Computed values

formula, space group, theory, remark, result
K3GdF6, P21/c, r2SCAN0, -, magnetic moment 7.0 μB/formula unit
TlNbO4, C2/c, DFT-r2SCAN, -, total magnetic moment 0.00 μB per formula unit
Au₆Cu₃Mg, No. 123, DFT-r2SCAN, -, total magnetic moment 0.00 μB/formula unit
Er₂SeTe, No. 160, r2SCAN+rVV10, 4f moments left out, total magnetic moment per formula unit 0.00 μB
MnPd₅, No. 189, HISS, not the ground state, total spin moment 5.82 μB per formula unit
K₃Sb₂Sm, No. 72, r2SCAN+rVV10, 4f moments left out, total magnetic moment 0.00 μB per formula unit
BiFeO₆Sr₂, No. 14, r2SCAN+U, -, total magnetic moment 0.00 μB per formula unit
Ag₂HgZn₂, No. 139, r2SCAN+rVV10, -, total spin moment 0.00 μB per formula unit
C₆ILi, No. 143, DFT-r2SCAN, -, net moment per formula unit 0.00 μB
Ba2S3, I41md, DFT-r2SCAN, -, total magnetic moment 0.00 μB per formula unit
BaCu₂In, No. 166, DFT-PBEsol, -, magnetic moment 0.00 μB per formula unit
In₄Se₄Sn, No. 82, r2SCAN+rVV10, -, magnetic moment per formula unit 0.00 μB
CsMgTe₃Y, No. 63, r2SCAN+rVV10, -, total magnetic moment 0.00 μB/formula unit
MnFe5In4, P4/mmm, DFT (LDA), another spin order may be lower, total magnetic moment 9.99 μB/formula unit
AsNa₂PZn₂, No. 99, r2SCANh, -, net moment per formula unit 0.00 μB
F₆NOP, No. 199, r2SCAN+rVV10, -, total magnetic moment 0.00 μB per formula unit
type-I clathrate Ba₄Si₂₃, -, DFT-r2SCAN, -, net magnetic moment 0.00 μB per formula unit
BaBi₂Hg₂, No. 166, r2SCAN+rVV10, -, net moment per formula unit 0.00 μB
F₆RhZn, No. 148, HISS, -, total magnetic moment per formula unit 1.00 μB
C18H14CuN8O8S2, P-1, r2SCAN+rVV10, -, magnetic moment per formula unit 1.00 μB
IrO₆SnSr₂, No. 123, DFT-PBE, -, magnetic moment per formula unit 0.36 μB
AgLaPb, No. 216, DFT-r2SCAN, -, total magnetic moment 0.00 μB per formula unit
BeHfSi, No. 194, DFT-r2SCAN, -, net magnetic moment 0.00 μB/formula unit
Zn2VO(PO4)2, I4cm, r2SCAN+U, -, total magnetic moment 0.00 μB per formula unit
LiIrS2, Pnma, DFT-r2SCAN, -, total magnetic moment per formula unit 0.00 μB
cubic BaO₃V, -, DFT-r2SCAN, -, magnetic moment 1.0 μB per formula unit
As₃₂BiCd₁₅CuGe₁₅, No. 81, HSEsol, -, total magnetic moment 0.00 μB per formula unit
Ge₃Os₄Si, No. 146, DFT-r2SCAN, -, total spin moment 0.00 μB/formula unit
Ba₂In₂O₅, No. 40, r2SCAN+U, -, magnetic moment 0.00 μB/formula unit
Mg₁₅MoO₄₈Si₁₆, No. 8, DFT-r2SCAN, -, net magnetic moment 0.00 μB per formula unit
F₆LiMoSn, No. 163, r2SCAN+U, the magnetic order is undecided, net moment per formula unit 3.00 μB
CaNi₅, No. 191, DFT (LDA), -, magnetic moment 0.00 μB per formula unit